First-principles data

crystal  symmetry  theory  result
cubic AlP  -  DFT-r2SCAN  cell volume V (8 atoms) 163.9 Å³
NbMoWCrN2  P4mm  SevenNet-l3i5 (machine-learned potential)  cell volume V 72.28 Å³; number of formula units Z 1
Zr2Si  I4/mcm  DFT-PBEsol  cell volume V (Z = 4) 226.5 Å³; volume per atom 18.87 Å³
La3CoAl3Si2  P-62m  DFT (LDA)  cell volume V (Z = 1) 183.2 Å³; volume per atom 20.36 Å³
NaCl-type SnP  -  PET-OMat-S (machine-learned potential)  cell volume V (Z = 4) 175.4 Å³; volume per atom 21.93 Å³
In2NP  P3m1  PET-OMat-S (machine-learned potential)  cell volume V 84.12 Å³; number of formula units Z 1; volume per atom 21.03 Å³
RuNi3Al4  P4/mmm  DFT-r2SCAN  cell volume V (Z = 1) 97.19 Å³
La2PdZn4Si3  P-4m2  DFT-r2SCAN  cell volume V (10 atoms) 186.4 Å³
NbRu2Ag  Fm-3m  PET-MAD-S 1.6 (machine-learned potential)  cell volume V (16 atoms) 241.2 Å³
Ho2Cu3AuSi4  P-4m2  DFT-r2SCAN  cell volume V 160.7 Å³; number of atoms in the cell 10
ThCr2Si2-type TlCo2S2  -  DFT-r2SCAN  cell volume V (Z = 2) 188.3 Å³; volume per atom 18.83 Å³
Li5CuO4  C2/m  DFT-r2SCAN  cell volume V 186.8 Å³; number of formula units Z 2
Rb24La7GaSb16O48  P-3m1  DFT-r2SCAN  cell volume V (Z = 1) 2019 Å³
Zn10Sn3O13  P-3m1  DFT-r2SCAN  cell volume V 771.7 Å³; number of atoms in the cell 52
Sc5Pb3  P63/mcm  DFT-HSE06  cell volume V (16 atoms) 386.4 Å³
BaSnN2  P4/nmm  DFT-r2SCAN  cell volume V 143.1 Å³; number of atoms in the cell 8
Mg2TaN3  Cmc21  DFT-r2SCAN  cell volume V (24 atoms) 316.3 Å³
YSi2  P6/mmm  rSCAN  cell volume V (3 atoms) 57.08 Å³
Ca4Cu8SiGeAs6  I-42m  DFT-r2SCAN  cell volume V 690.2 Å³; number of formula units Z 2; volume per atom 17.25 Å³
FrLaO2  P63/mmc  DFT-HSE06  cell volume V 173.9 Å³; number of atoms in the cell 8
WTe2  R3m  r²SCAN+D4  cell volume V (hexagonal axes) 235.2 Å³; number of atoms in the cell 9
NbWMo2  Fm-3m  DFT-r2SCAN  cell volume V 258.7 Å³; number of formula units Z 4; volume per atom 16.17 Å³
WV3As4  P-3m1  DFT-PBEsol  cell volume V (8 atoms) 119.7 Å³
RuNi2Ge  Fm-3m  RPBE  cell volume V 206.1 Å³; number of atoms in the cell 16